Within rMGGAC, barium orthovanadate in R-3m (+1% uniaxial deformation along [1-100]) is found to have an extinction coefficient k at 589 nm of 0.000.